Simulation summary

1. monoclinic PdBr₂ (space group C2/c), at a temperature of 300 K: r2SCAN+rVV10 ω at 50% κ_ph accumulation (100 nm grains) 71 cm^-1, ω at 90% κ_ph accumulation (100 nm grains) 114 cm^-1
2. trigonal GaMnInF₆ (space group P312), (11-20) surface plane, 8.1 Å slab: PBEsol+DMFT long-time d-shell moment in the paramagnet (maximum over sites) 4.923 Bohr magnetons, maximum instantaneous local moment of a d shell 4.930 Bohr magnetons
3. monoclinic C₅H₆O₆U (space group P2₁/c): r2SCAN+rVV10 bulk modulus 21 GPa
4. Cs3Fe2Cl9 (space group P63/mmc): r2SCAN+U+rVV10 Weiss temperature -8.0 K